First-principles data

Cu1 Pd1 Sc1 [Cmcm, No. 63]
functional: GGA-PBEsol
Debye temperature derived from elastic moduli: 312.4 K

As4 Co3 Ir1 Ti4 [P-43m, No. 215]
functional: HSE
Debye temperature derived from elastic moduli: 463.7 K

Bi1 Cd2 O6 Sc1 [R3, No. 146]
functional: GGA-PBEsol
Debye temperature derived from elastic moduli: 411.6 K

Co1 P1 Sc2 [Amm2, No. 38]
functional: GGA-PBEsol
Debye temperature derived from elastic moduli: 482.0 K

Co1 H6 Lu1 [R-3m, No. 166]
functional: GGA-PBEsol
Debye temperature derived from elastic moduli: 497.4 K

Ga1 In1 P2 [P3m1, No. 156], superlattice with a 1 + 1 repeat
functional: HSE
Debye temperature derived from elastic moduli: 364.4 K

Be1 S2 Zn1 [Pmc21, No. 26]
functional: PET-MAD-S 1.6 (machine-learned potential)
Debye temperature derived from elastic moduli: 478.8 K

RbGeSbI6 [P312]
functional: GGA-PBEsol
Debye temperature derived from elastic moduli: 82.51 K